Computed values

BaScSe2F (P4/mmm) | DFT-r2SCAN | rms vibrational amplitude of barium along a single axis at T = 0 K: 0.043 Å | rms vibrational amplitude of scandium along a single axis at T = 0 K: 0.045 Å | rms vibrational amplitude of selenium along a single axis at T = 0 K: 0.044 Å | rms vibrational amplitude of fluorine along a single axis at T = 0 K: 0.069 Å
AsSbSnZn (Cc) | r2SCAN+rVV10 | rms vibrational amplitude of zinc along a single axis at T = 0 K: 0.049 Å | rms vibrational amplitude of tin along a single axis at T = 0 K: 0.040 Å | rms vibrational amplitude of antimony along a single axis at T = 0 K: 0.039 Å | rms vibrational amplitude of arsenic along a single axis at T = 0 K: 0.043 Å